Calculated properties

r²SCAN run on Co-Ni-Pt compound CoNi₂Pt₆ (Fmmm) finished: saturation magnetic polarisation Js = 0.57 T, Fermi-level spin polarization = -52 %